First-principles data

r²SCAN predicts that Ca6S8Zr in Fm-3m (at 300 K) has a phonon thermal conductivity of 5.9 W/m-K, a κ_lat without phonon-isotope scattering of 6.0 W/m-K, a lattice contribution to the thermal conductivity with 100 nm grains of 3.9 W/m-K, a thermal diffusivity due to phonons of 3.7 mm²/s, a CV of 1.58 MJ/(m³ K) and an anharmonic phonon line width in % of frequency (heat-capacity-weighted average) of 0.99.

r2SCAN+rVV10 predicts that IPaS2 in Pmmn (at 600 K) has a phonon thermal conductivity of 1.7 W/m-K, a κ_lat without phonon-isotope scattering of 1.7 W/m-K, a lattice contribution to the thermal conductivity with 100 nm grains of 1.4 W/m-K, a thermal diffusivity due to phonons of 1.3 mm²/s, a CV of 1.36 MJ/(m³ K) and an anharmonic phonon line width in % of frequency (heat-capacity-weighted average) of 2.5.

r²SCAN gives PdSe2 in C2/c (at 600 K) a phonon thermal conductivity of 3.9 W/m-K, a κ_lat without phonon-isotope scattering of 4.0 W/m-K, a lattice contribution to the thermal conductivity with 100 nm grains of 3.0 W/m-K, a thermal diffusivity due to phonons of 2.0 mm²/s, a CV of 1.95 MJ/(m³ K) and an anharmonic phonon line width in % of frequency (heat-capacity-weighted average) of 1.6.

r²SCAN gives BaMgO7Si2Sr in P21 (at 600 K) a phonon thermal conductivity of 1.7 W/m-K, a κ_lat without phonon-isotope scattering of 1.7 W/m-K, a lattice contribution to the thermal conductivity with 100 nm grains of 1.5 W/m-K, a thermal diffusivity due to phonons of 0.67 mm²/s, a CV of 2.55 MJ/(m³ K) and an anharmonic phonon line width in % of frequency (heat-capacity-weighted average) of 5.1.

r2SCAN+rVV10 gives zirconium nitride bromide (ZrNBr) in R-3m (at 600 K) a κL,a of 9.1 W/m-K, a b-axis lattice thermal conductivity of 9.1 W/m-K and a κ_lat (c axis) of 0.89 W/m-K.

r²SCAN gives AsIrS in Pca21 (at 300 K) a phonon thermal conductivity of 35 W/m-K, a κ_lat without phonon-isotope scattering of 35 W/m-K, a lattice contribution to the thermal conductivity with 100 nm grains of 13 W/m-K, a thermal diffusivity due to phonons of 16 mm²/s, a CV of 2.22 MJ/(m³ K) and an anharmonic phonon line width in % of frequency (heat-capacity-weighted average) of 0.21.

r²SCAN predicts that BNaO8Si3 in P-1 (at 300 K) has a κL,a of 4.2 W/m-K, a b-axis lattice thermal conductivity of 4.0 W/m-K and a κ_lat (c axis) of 3.8 W/m-K.

r²SCAN gives Er3S6Sm in P21/m (at 600 K) a κL,a of 1.3 W/m-K, a b-axis lattice thermal conductivity of 2.2 W/m-K and a κ_lat (c axis) of 1.7 W/m-K.

r²SCAN gives Cu2InGaO4 in P-3m1 (at 600 K) a phonon thermal conductivity of 6.2 W/m-K, a κ_lat without phonon-isotope scattering of 6.2 W/m-K, a lattice contribution to the thermal conductivity with 100 nm grains of 4.3 W/m-K, a thermal diffusivity due to phonons of 2.0 mm²/s, a CV of 3.16 MJ/(m³ K) and an anharmonic phonon line width in % of frequency (heat-capacity-weighted average) of 5.0.

r²SCAN predicts that Bi2Ir2NbSc in Pmn21 (at 600 K) has a κL,a of 4.3 W/m-K, a b-axis lattice thermal conductivity of 3.8 W/m-K and a κ_lat (c axis) of 4.3 W/m-K.

r²SCAN predicts that Gd2O4Sr in Pnma (at 300 K) has a phonon thermal conductivity of 3.1 W/m-K, a κ_lat without phonon-isotope scattering of 3.1 W/m-K, a lattice contribution to the thermal conductivity with 100 nm grains of 2.4 W/m-K, a thermal diffusivity due to phonons of 1.3 mm²/s, a CV of 2.35 MJ/(m³ K) and an anharmonic phonon line width in % of frequency (heat-capacity-weighted average) of 3.4.

r²SCAN predicts that Lu3(SeO3)4F in P63 (at 600 K) has a κL,a of 0.69 W/m-K, a b-axis lattice thermal conductivity of 0.69 W/m-K and a κ_lat (c axis) of 1.1 W/m-K.

r²SCAN predicts that AlNO2Zn2 in Cmc21 (at 600 K) has a phonon thermal conductivity of 11 W/m-K, a κ_lat without phonon-isotope scattering of 11 W/m-K, a lattice contribution to the thermal conductivity with 100 nm grains of 5.9 W/m-K, a thermal diffusivity due to phonons of 3.3 mm²/s, a CV of 3.36 MJ/(m³ K) and an anharmonic phonon line width in % of frequency (heat-capacity-weighted average) of 2.3.

r²SCAN gives BaErCuS3 in Cmcm (at 300 K) a phonon thermal conductivity of 2.9 W/m-K, a κ_lat without phonon-isotope scattering of 2.9 W/m-K, a lattice contribution to the thermal conductivity with 100 nm grains of 2.2 W/m-K, a thermal diffusivity due to phonons of 1.7 mm²/s, a CV of 1.70 MJ/(m³ K) and an anharmonic phonon line width in % of frequency (heat-capacity-weighted average) of 1.8.

r²SCAN gives BaDy2O5Pd in P4/mbm (at 600 K) a phonon thermal conductivity of 1.9 W/m-K, a κ_lat without phonon-isotope scattering of 1.9 W/m-K, a lattice contribution to the thermal conductivity with 100 nm grains of 1.7 W/m-K, a thermal diffusivity due to phonons of 0.66 mm²/s, a CV of 2.85 MJ/(m³ K) and an anharmonic phonon line width in % of frequency (heat-capacity-weighted average) of 7.0.

r²SCAN predicts that cesium uranate (Cs2UO4) in I4/mmm (at 600 K) has a phonon thermal conductivity of 2.0 W/m-K, a κ_lat without phonon-isotope scattering of 2.0 W/m-K, a lattice contribution to the thermal conductivity with 100 nm grains of 1.8 W/m-K, a thermal diffusivity due to phonons of 1.0 mm²/s, a CV of 1.92 MJ/(m³ K) and an anharmonic phonon line width in % of frequency (heat-capacity-weighted average) of 6.1.